Simulation summary

According to r2SCAN, Sc2Ag3In3 in Pmmm has a scandium electric field gradient (V_zz) of 0.25 ×10²¹ V/m², an electric field gradient asymmetry η at the scandium nucleus of 0.31, a Sc quadrupolar coupling magnitude of 1.33 MHz and a highest Sc NQR frequency of 0.282 MHz. According to r2SCAN, Ag₆SF₅ in C2/m, #12 has a silver 4d occupation number per atom of 9.8, an occupied Ag 4d band centre relative to E_F of -2.55 eV, a sulfur 3p occupation number per atom of 4.7, an occupied S 3p band centre relative to E_F of -3.72 eV, a fluorine 2p occupation number per atom of 5.7 and an occupied F 2p band centre relative to E_F of -4.24 eV. According to HSE06 with spin–orbit coupling, p-type carriers in SrYAuSe₃ in P2₁/m, #11 has a maximum power factor per unit relaxation time (PF/τ) at 300 K of 7.0 ×10¹⁰ W/(m K² s), a maximum power factor per unit relaxation time (PF/τ) at 600 K of 14 ×10¹⁰ W/(m K² s) and a maximum power factor per unit relaxation time (PF/τ) at 900 K of 18 ×10¹⁰ W/(m K² s). At the r2SCAN level, Sr₂Mg₂Zn₃CuSi₄ in Cm, #8 shows a volume per atom of 19.6 A^3/atom. At the r2SCAN with HSE06 band edges level, the Sc₃Si₅/Si(110) contact, with Sb segregated at the interface (remark: this method failed its lab check) shows an electron injection barrier of 0.29 eV and a hole injection barrier of 0.83 eV. According to r2SCAN, ReP2O7 in P-1 has a d_NN(P–O) of 1.51 Å and a d_NN(Re–O) of 2.00 Å. At the r2SCAN with HSE06 band edges level, N_O in Bi₆SeO₁₂ in R3̄, #148 (frac. coords [0.04, 0.16, 0.89], Wyckoff symbol 18f) shows a number of unpaired electrons in the +3 charge state of 0.00, a number of unpaired electrons in the +2 charge state of 1, a number of unpaired electrons in the +1 charge state of 0.00, a number of unpaired electrons in the 0 charge state of 1 and a number of unpaired electrons in the -1 charge state of 0.00. According to r2SCAN+rVV10, the (201) surface of K2In2GeSe6 in Cc (remark: perhaps lowered by a distortion) has a surface energy of 0.37 J m⁻². At the r2SCAN+rVV10+SOC level, Hf₂VS₃Se₃ in R3, #146 shows an electronic DOS in a window of about ±0.2 eV centered on the Fermi energy of 0.318 states/eV per atom, a maximum local spin moment of 1.400 Bohr magnetons and a maximum absolute site-resolved orbital moment m_orb of 0.045 Bohr magnetons. According to r2SCAN+U, Ba₃CuTa₂O₉ in C2/m, #12 has an E_hull of 0.0 meV per atom, a theoretical density of 7.90 g/cc and an E_form (SOC) of -3.059 eV per atom. At the r2SCAN level, Mg₄AgZn₃ in R3̄m, #166 shows a partial DOS of Ag 4d states at E_F per eV and Ag atom of 0.026 and a partial DOS of Zn 3d states at E_F per eV and Zn atom of 0.004. At the r2SCAN level, La₃In₇ in Cmmm, #65 shows a d_NN(La–In) of 3.31 Å and a d_NN(In–In) of 3.36 Å.